First-principles data

La2ZnSb (space group Amm2) / r2SCAN+rVV10 / magnitude of the Sb quadrupole coupling constant 106 MHz / position of the highest-frequency peak in the antimony NQR spectrum 31.6 MHz
Ca3ScRhO6 (space group #167) / r²SCAN / magnitude of the O quadrupole coupling constant 4.38 MHz / position of the highest-frequency peak in the oxygen NQR spectrum 1.31 MHz
MgNb2Ir2 (space group #127) / r²SCAN / magnitude of the Nb quadrupole coupling constant 77.9 MHz / position of the highest-frequency peak in the niobium NQR spectrum 12.8 MHz
Yb2TcH6 (space group #225) / r²SCAN / magnitude of the H quadrupole coupling constant 0.052 MHz / position of the highest-frequency peak in the hydrogen NQR spectrum 0.039 MHz
Lu3Mg2CrS8 (space group #166) / r²SCAN / magnitude of the Mg quadrupole coupling constant 0.442 MHz / position of the highest-frequency peak in the magnesium NQR spectrum 0.133 MHz / Vzz at the Cr nucleus 0.69 ×10²¹ V/m² / η of the EFG at Cr 0.00 / magnitude of the Cr quadrupole coupling constant 2.49 MHz / position of the highest-frequency peak in the chromium NQR spectrum 1.24 MHz
MgNi2P (space group Pnma) / r²SCAN / magnitude of the Ni quadrupole coupling constant 9.97 MHz / position of the highest-frequency peak in the nickel NQR spectrum 5.14 MHz / Vzz at the P nucleus 1.70 ×10²¹ V/m² / η of the EFG at P 0.95
Eu2Cu(SO4)2(OH)4 (space group #14) / r2SCAN+U / magnitude of the S quadrupole coupling constant 4.34 MHz / position of the highest-frequency peak in the sulfur NQR spectrum 2.41 MHz
Sc2Re3Al (space group #194) / r²SCAN / magnitude of the Re quadrupole coupling constant 1162 MHz / position of the highest-frequency peak in the rhenium NQR spectrum 313 MHz / Vzz at the Al nucleus -2.78 ×10²¹ V/m² / η of the EFG at Al 0.00 / magnitude of the Al quadrupole coupling constant 9.84 MHz / position of the highest-frequency peak in the aluminum NQR spectrum 2.95 MHz
Hf9InAl2 (space group #123) / r²SCAN / magnitude of the Al quadrupole coupling constant 0.539 MHz / position of the highest-frequency peak in the aluminum NQR spectrum 0.162 MHz
TlAg2ScF6 (space group #148) / r²SCAN / magnitude of the Sc quadrupole coupling constant 2.45 MHz / position of the highest-frequency peak in the scandium NQR spectrum 0.525 MHz / Vzz at the F nucleus 3.46 ×10²¹ V/m² / η of the EFG at F 0.40
SrGa2As2 (space group P63/mmc) / r²SCAN / magnitude of the Ga quadrupole coupling constant 26.8 MHz / position of the highest-frequency peak in the gallium NQR spectrum 13.4 MHz / Vzz at the As nucleus -8.93 ×10²¹ V/m² / η of the EFG at As 0.00 / magnitude of the As quadrupole coupling constant 67.2 MHz / position of the highest-frequency peak in the arsenic NQR spectrum 33.6 MHz
VGaAsO (space group #129) / r²SCAN / magnitude of the Ga quadrupole coupling constant 8.86 MHz / position of the highest-frequency peak in the gallium NQR spectrum 4.43 MHz / Vzz at the As nucleus -5.82 ×10²¹ V/m² / η of the EFG at As 0.17 / magnitude of the As quadrupole coupling constant 43.8 MHz / position of the highest-frequency peak in the arsenic NQR spectrum 22.0 MHz
Mg4AuIn2 (space group #139) / r²SCAN / magnitude of the In quadrupole coupling constant 86.3 MHz / position of the highest-frequency peak in the indium NQR spectrum 14.4 MHz
PdIn2 (space group I4/mcm) / r²SCAN / magnitude of the In quadrupole coupling constant 217 MHz / position of the highest-frequency peak in the indium NQR spectrum 35.4 MHz
Al2TiBr8 (space group C2/c) / r2SCAN+U+rVV10 / magnitude of the Ti quadrupole coupling constant 26.7 MHz / position of the highest-frequency peak in the titanium NQR spectrum 5.58 MHz
CsGdS4 (space group #125) / r2SCAN+rVV10 / magnitude of the Gd quadrupole coupling constant 116 MHz / position of the highest-frequency peak in the gadolinium NQR spectrum 58.0 MHz / Vzz at the S nucleus 25.7 ×10²¹ V/m² / η of the EFG at S 0.05 / magnitude of the S quadrupole coupling constant 43.1 MHz / position of the highest-frequency peak in the sulfur NQR spectrum 21.5 MHz